We ran r²SCAN on Zr6WIr5 [Immm, no. 71] and found that its hull distance is 101 meV atom⁻¹, its crystal binding energy relative to isolated atoms is 7.22 eV atom⁻¹, its density of states at the Fermi level is 0.85 per eV per atom, its bare linear specific-heat coefficient γb is 24.1 mJ/(mol K²), its mass per unit volume is 13.07 g/cm^3 and its SOC-corrected formation energy is -0.729 eV atom⁻¹.
When Cm2Sb [I4/mmm, no. 139] is calculated with r2SCAN+rVV10, the hull distance is 0.0 meV atom⁻¹, the crystal binding energy relative to isolated atoms is 4.55 eV atom⁻¹, the density of states at the Fermi level is 0.63 per eV per atom, the bare linear specific-heat coefficient γb is 1.79 ×10⁻⁴ k_B/K per atom, the mass per unit volume is 11.65 g/cm^3 and the total magnetic moment is 15.71 μB per formula unit.